Calculated properties

## chalcopyrite GeP2Zn, interstitial H
r2SCAN with HSE06 band edges results
zero phonon line (electron capture at charge 0): 0.97 eV
relaxation energy (electron capture at charge 0): 0.38 eV
mean phonon energy (electron capture at charge 0): 96 meV
classical barrier to nonradiative capture (electron capture at charge 0): 0.23 eV
emission peak if radiative (electron capture at charge 0): 0.59 eV
emission width at 300 K (electron capture at charge 0): 0.46 eV